When Al3La (P63/mmc) is measured, the density is 4.12 g/cm³ (X-ray density). r²SCAN predicts that Ni3Sn-type Al3La has a mass density of 4.07 g/cm^3, an E_compound − E_competing phases of -29 meV/atom, an energy of cohesion of 4.16 eV per atom and a N(EF) of 0.34 per eV per atom.
r²SCAN gives BiPdSe in P3m1 a real permittivity ε′ at 633 nm of -5.5 and an imaginary part of the dielectric constant at a wavelength of 633 nm of 33.
r2SCAN with HSE06 band edges gives interstitial S in ZnS in P3m1 (in the growth that favours it most) a defect formation energy at the valence band maximum (q = +2) of 1.38 eV, a defect formation energy at the valence band maximum (q = +1) of 1.56 eV, a defect formation energy at the valence band maximum (q = 0) of 2.25 eV, a defect formation energy at the valence band maximum (q = -1) of 5.77 eV and a defect formation energy at the valence band maximum (q = -2) of 8.38 eV.
r²SCAN gives PuTcB2 in Pnma an average volume per atom of 12.7 Å³ per atom.
r2SCAN with HSE06 band edges gives a H_i center in monoclinic RbBS3 in P21/c, monoclinic a trap level Et − Ev (0/-1) of 1.58 eV and a trap depth Ec − Et (0/-1) of 1.89 eV.
r2SCAN with HSE06 band edges gives a v_N center in rock-salt AlN a zero-phonon line for electron capture in charge state +2 of 4.74 eV, a mean phonon energy Eph for capture of an electron by the +2 charge state of 78 meV and a vertical emission energy for radiative electron capture by the +2 state of 3.73 eV.
r²SCAN predicts that YGe3 in Pm-3m has a shear modulus G of 29 GPa and an E-modulus of 78 GPa.
r²SCAN predicts that monoclinic Ag2Sb in C2/m, monoclinic has a mean Bader atomic volume of silver of 18.4 Å³ and a mean Bader atomic volume of antimony of 25.1 Å³.
r²SCAN predicts that tetragonal BeZn4S5 in I-4m2, tetragonal (at 300 kelvin) has a phonon thermal conductivity of 20 W/m·K, a κ_lat without phonon-isotope scattering of 21 W/m·K, a κph with boundary scattering for 100 nm grains of 7.0 W/m·K, a lattice thermal diffusivity of 10 mm²/s, a CV/V of 1.96 MJ/(m³ K) and a specific-heat-weighted anharmonic phonon linewidth in percent of frequency of 1.2.
r2SCAN+rVV10 gives ilmenite SnZnO3(0001) a surface ionization potential (semilocal DFT) of 7.04 eV and a surface semi-local DFT electron affinity (EA) of 4.86 eV.
r²SCAN gives CaRu2H6 in Pnma (temperature: 300) a lattice thermal conductivity along the most conductive direction at room temperature (BTE, r2SCAN) of 5.35 W/m·K, a lattice contribution to the thermal conductivity at room temperature (directional average, single isotope per element, r2SCAN + BTE) of 4.84 W/m·K, a 4-phonon to total scattering rate ratio for heat-carrying modes (phonon BTE, r2SCAN, 300 K) of 17.0 %, a phonon mean free path at which the normalized cumulative κL reaches 0.5 (BTE with r2SCAN, T = 300 K) of 37.0 nm, a lattice contribution to the thermal conductivity along a at room temperature (Boltzmann transport, r2SCAN functional) of 4.43 W/m·K and a lattice thermal conductivity along the b axis at room temperature (BTE, r2SCAN) of 4.18 W/m·K.
r²SCAN predicts that tetragonal Er4Si2O7S3 in I41/amd, tetragonal has a per-atom electron population of the occupied S(3p) states of 4.8 and a S 3p-band center vs. VBM (occupied states) of -1.74 eV.
r²SCAN gives Sr2Cu4SnAs3 in P-4m2 an ε2^inter(0.5 eV) of 61, an ε2^inter(0.75 eV) of 39, an ε2^inter(1 eV) of 21, an ε2^inter(1.25 eV) of 13, an ε2^inter(1.5 eV) of 7.6 and an ε2^inter(2 eV) of 5.8.
r²SCAN predicts that orthorhombic Y4SrS6 in Cmcm, orthorhombic (remark: metallic, and in good metals electrons carry most of the heat) has a bulk-to-shear modulus ratio of 1.86, a longitudinal sound velocity vL of 5.54 km/s, a transverse acoustic velocity of 3.10 km/s, a mean sound velocity vm of 3.45 km/s, a Debye temperature of 359 K and a theoretical minimum κL of 0.80 W/m·K.
r2SCAN+rVV10 predicts that In3SbSe2 in I4/mmm has a L* of 73, an a* (CIELAB colour) of -2, a b* of -7 and a CIELAB chroma C* of 7.
r²SCAN predicts that rhombohedral RhCuLa2O6 in R-3, rhombohedral has a K0 of 176 GPa.